Simulation summary

Q: What does PET-OMat-S (machine-learned potential) give for alpha-quartz SiO2?
A: The unit-cell volume is 119.7 Å³ and the number of atoms in the cell is 9.

Q: What does r2SCAN give for LaPd2P (lanthanum palladium phosphide) in Cmcm?
A: The unit-cell volume is 314.6 Å³ and the number of formula units Z is 4.

Q: What does PET-OMAD-S (machine-learned potential) give for Rb2Te5 (rubidium telluride) in C2/m?
A: The unit-cell volume (Z = 2) is 524.0 Å³ and the volume per atom is 37.43 Å³.

Task: estimate the r2SCAN result for TlGeP in P3m1.
Answer: unit-cell volume (Z = 2) 155.9 Å³